Computed values

We ran LDA on VPt3 (space group Pm-3m) and found that its cell volume is 56.74 Å³ and its number of atoms in the cell is 4.
We ran optB86b-vdW on NbHSeS (space group #186) and found that its cell volume V (8 atoms) is 128.2 Å³ and its volume per atom is 16.03 Å³.
When AgYScAl (space group #216) is calculated with PBEsol, the unit cell volume is 342.3 Å³ and the number of atoms in the cell is 16.
When MgZn2S3 (space group P3m1) is calculated with LDA, the unit cell volume is 117.2 Å³ and the number of formula units Z is 1.